Computed values

Task: estimate the r2SCAN meta-GGA result for LiCu<sub>2</sub>FeO<sub>4</sub> (C2/c).
Answer: ΔE<sub>f</sub> -1.3 eV atom⁻¹

Q: What does r2SCAN meta-GGA give for Cs<sub>4</sub>Cr<sub>3</sub>Br<sub>2</sub>Cl<sub>10</sub> (Cm)?
A: The ΔE<sub>f</sub> is -1.8 eV atom⁻¹.

Q: What does r2SCAN meta-GGA give for SrMgS2 (R-3m)?
A: The ΔE<sub>f</sub> is -2.0 eV atom⁻¹.

Task: estimate the r2SCAN meta-GGA result for Sc<sub>2</sub>Ti<sub>2</sub>PtB<sub>5</sub> (Cmcm).
Answer: ΔE<sub>f</sub> -1.0 eV atom⁻¹

Q: What does r2SCAN+rVV10 give for CaGa<sub>2</sub>S<sub>4</sub> (I-4)?
A: The ΔE<sub>f</sub> is -1.3 eV atom⁻¹.

Q: What does rev-vdW-DF2 give for Si3I3Cl5 (P1)?
A: The ΔE<sub>f</sub> is -0.7 eV atom⁻¹.

Task: estimate the r2SCAN+U result for Al2V3Mo7O18 (P3).
Answer: ΔE<sub>f</sub> -2.3 eV atom⁻¹

Q: What does r2SCAN meta-GGA give for YIn<sub>6</sub>P<sub>7</sub>S<sub>28</sub> (I-4)?
A: The ΔE<sub>f</sub> is -0.6 eV atom⁻¹.

Task: estimate the DFT (PBE) result for HfVB<sub>2</sub> (P4/mmm).
Answer: ΔE<sub>f</sub> -0.3 eV atom⁻¹

Q: What does r2SCAN meta-GGA give for La<sub>2</sub>O<sub>2</sub>Se (P-3m1)?
A: The ΔE<sub>f</sub> is -3.4 eV atom⁻¹.

Q: What does r2SCAN meta-GGA give for Na<sub>5</sub>Li(O<sub>2</sub>)<sub>3</sub> (P-62m)?
A: The ΔE<sub>f</sub> is -1.2 eV atom⁻¹.

Task: estimate the DFT (PBEsol) result for BaIn<sub>6</sub> (Cmmm).
Answer: ΔE<sub>f</sub> -0.2 eV atom⁻¹